{"compound": "IrSi3As2", "space_group": "P1, no. 1", "method": "DFT (r2SCAN)", "C_V at 50 K [J/(mol K)]": 23.4, "C_V at 100 K [J/(mol K)]": 63.6, "C_V at 200 K [J/(mol K)]": 110.4, "C_V at 298 K [J/(mol K)]": 129.0, "C_V at 600 K [J/(mol K)]": 144.0, "C_V at 1000 K [J/(mol K)]": 147.6}
{"compound": "InAl2Sb3", "space_group": "Cc, no. 9", "method": "r2SCAN+rVV10", "C_V at 50 K [J/(mol K)]": 52.8, "C_V at 100 K [J/(mol K)]": 93.0, "C_V at 200 K [J/(mol K)]": 128.4, "C_V at 298 K [J/(mol K)]": 139.2, "C_V at 600 K [J/(mol K)]": 147.0, "C_V at 1000 K [J/(mol K)]": 148.8}
{"compound": "Ag2Te2S", "space_group": "C2/m", "method": "r2SCAN+rVV10", "C_V at 50 K [J/(mol K)]": 67.0, "C_V at 100 K [J/(mol K)]": 97.5, "C_V at 200 K [J/(mol K)]": 115.5, "C_V at 298 K [J/(mol K)]": 120.5, "C_V at 600 K [J/(mol K)]": 123.5, "C_V at 1000 K [J/(mol K)]": 124.5}
{"compound": "Cr2TeO6", "space_group": "P42/mnm, no. 136", "method": "r2SCAN+U", "C_V at 50 K [J/(mol K)]": 9.9, "C_V at 100 K [J/(mol K)]": 45.0, "C_V at 200 K [J/(mol K)]": 113.4, "C_V at 298 K [J/(mol K)]": 155.7, "C_V at 600 K [J/(mol K)]": 202.5, "C_V at 1000 K [J/(mol K)]": 216.0}
{"compound": "Ta3Ge", "space_group": "I-4", "method": "DFT (r2SCAN)", "C_V at 50 K [J/(mol K)]": 33.2, "C_V at 100 K [J/(mol K)]": 68.0, "C_V at 200 K [J/(mol K)]": 89.2, "C_V at 298 K [J/(mol K)]": 94.8, "C_V at 600 K [J/(mol K)]": 98.4, "C_V at 1000 K [J/(mol K)]": 99.2}
{"compound": "Cd2GeAs4", "space_group": "Pnma, no. 62", "method": "DFT (r2SCAN)", "C_V at 50 K [J/(mol K)]": 65.8, "C_V at 100 K [J/(mol K)]": 119.0, "C_V at 200 K [J/(mol K)]": 156.1, "C_V at 298 K [J/(mol K)]": 165.9, "C_V at 600 K [J/(mol K)]": 172.2, "C_V at 1000 K [J/(mol K)]": 173.6}
{"compound": "SrTb2S4", "space_group": "Pnma", "method": "DFT (r2SCAN)", "C_V at 50 K [J/(mol K)]": 50.4, "C_V at 100 K [J/(mol K)]": 107.1, "C_V at 200 K [J/(mol K)]": 150.5, "C_V at 298 K [J/(mol K)]": 163.1, "C_V at 600 K [J/(mol K)]": 171.5, "C_V at 1000 K [J/(mol K)]": 173.6}
{"compound": "FeIrBr6", "space_group": "P-31c, no. 163", "method": "r2SCAN+U+rVV10", "C_V at 50 K [J/(mol K)]": 76.8, "C_V at 100 K [J/(mol K)]": 142.4, "C_V at 200 K [J/(mol K)]": 181.6, "C_V at 298 K [J/(mol K)]": 191.2, "C_V at 600 K [J/(mol K)]": 197.6, "C_V at 1000 K [J/(mol K)]": 198.4}
{"compound": "CuGaI4", "space_group": "I-4, no. 82", "method": "r2SCAN+rVV10", "C_V at 50 K [J/(mol K)]": 84.0, "C_V at 100 K [J/(mol K)]": 121.2, "C_V at 200 K [J/(mol K)]": 141.0, "C_V at 298 K [J/(mol K)]": 145.8, "C_V at 600 K [J/(mol K)]": 148.8, "C_V at 1000 K [J/(mol K)]": 149.4}
{"compound": "Nd3NiGaS7", "space_group": "P63", "method": "DFT (r2SCAN)", "C_V at 50 K [J/(mol K)]": 76, "C_V at 100 K [J/(mol K)]": 168, "C_V at 200 K [J/(mol K)]": 250, "C_V at 298 K [J/(mol K)]": 275, "C_V at 600 K [J/(mol K)]": 293, "C_V at 1000 K [J/(mol K)]": 296}
{"compound": "ZnTiF6·6H2O", "space_group": "R-3, no. 148", "method": "r2SCAN+rVV10", "C_V at 50 K [J/(mol K)]": 78, "C_V at 100 K [J/(mol K)]": 172, "C_V at 200 K [J/(mol K)]": 304, "C_V at 298 K [J/(mol K)]": 382, "C_V at 600 K [J/(mol K)]": 478, "C_V at 1000 K [J/(mol K)]": 533}
{"compound": "NaFeO2", "space_group": "Pna21", "method": "r2SCAN+U", "C_V at 50 K [J/(mol K)]": 12.8, "C_V at 100 K [J/(mol K)]": 35.6, "C_V at 200 K [J/(mol K)]": 64.8, "C_V at 298 K [J/(mol K)]": 79.2, "C_V at 600 K [J/(mol K)]": 93.6, "C_V at 1000 K [J/(mol K)]": 97.2, "experiment": "NaFeO2 (phase not stated): heat capacity 84.24 J/(mol K) (296.11 K)"}
{"compound": "MnHfSnO6", "space_group": "P42nm, no. 102", "method": "r2SCAN+U", "C_V at 50 K [J/(mol K)]": 19.8, "C_V at 100 K [J/(mol K)]": 59.4, "C_V at 200 K [J/(mol K)]": 126.9, "C_V at 298 K [J/(mol K)]": 165.6, "C_V at 600 K [J/(mol K)]": 206.1, "C_V at 1000 K [J/(mol K)]": 217.8}
{"compound": "Sr2MnMoO6", "space_group": "P21/c, no. 14", "method": "r2SCAN+U", "C_V at 50 K [J/(mol K)]": 41, "C_V at 100 K [J/(mol K)]": 100, "C_V at 200 K [J/(mol K)]": 170, "C_V at 298 K [J/(mol K)]": 203, "C_V at 600 K [J/(mol K)]": 235, "C_V at 1000 K [J/(mol K)]": 244}
{"compound": "gallium orthotantalate (GaTaO4)", "space_group": "Pnc2, no. 30", "method": "DFT (r2SCAN)", "C_V at 50 K [J/(mol K)]": 13.8, "C_V at 100 K [J/(mol K)]": 41.4, "C_V at 200 K [J/(mol K)]": 85.8, "C_V at 298 K [J/(mol K)]": 111.0, "C_V at 600 K [J/(mol K)]": 137.4, "C_V at 1000 K [J/(mol K)]": 144.6}
{"compound": "Ti4O5", "space_group": "I4/m, no. 87", "method": "r2SCAN+U", "C_V at 50 K [J/(mol K)]": 10.8, "C_V at 100 K [J/(mol K)]": 53.1, "C_V at 200 K [J/(mol K)]": 132.3, "C_V at 298 K [J/(mol K)]": 172.8, "C_V at 600 K [J/(mol K)]": 209.7, "C_V at 1000 K [J/(mol K)]": 218.7}